Simulation summary

## Ga2Al2PAs3 [Fmm2]
WC results
unit cell volume: 714.8 Å³
number of atoms in the cell: 32

## In3AsSb2 [I-4m2]
PBE+D3 results
volume of the conventional unit cell: 403.2 Å³
number of formula units Z: 2
volume per atom: 33.60 Å³

## Ag-Al compound AgAl [P-6m2]
DFT (PBEsol) results
unit cell volume: 32.45 Å³
number of formula units Z: 1

## Ta-Ni compound Ta7Ni6 [R-3m]
r2SCAN meta-GGA results
conventional cell volume (hexagonal axes, Z = 3): 555.8 Å³

## SrOsO5 (strontium osmium oxide) [P212121]
r²SCAN+rVV10 results
conventional cell volume: 365.7 Å³
number of formula units Z: 4
volume per atom: 13.06 Å³

## V-Ir-Ga compound VIr2Ga [Fm-3m]
MS-PBEl results
unit-cell volume: 223.9 Å³
number of formula units Z: 4

## Sn8Bi2As3P [Pm]
MACE-MPA-0 (machine-learned potential) results
unit cell volume: 381.5 Å³
number of formula units Z: 1

## InAl5As6 (indium aluminum arsenide) [C222]
optPBE-vdW results
unit cell volume (24 atoms): 591.3 Å³

## Sc-Ru compound Sc6Ru5 [Immm]
DFT (PBEsol) results
conventional cell volume: 378.5 Å³
number of atoms in the cell: 22

## Sc-Au-Zn compound Sc4Au3Zn [P4/mmm]
MACE-MPA-0 (machine-learned potential) results
volume of the conventional unit cell: 156.1 Å³
number of formula units Z: 1
volume per atom: 19.52 Å³

## As3Se2S [P-3m1]
DFT (PBEsol) results
volume of the unit cell: 119.8 Å³
number of formula units Z: 1

## Pb2SBr2 [Cmcm]
r²SCAN+rVV10 results
unit cell volume: 618.2 Å³
number of atoms in the cell: 20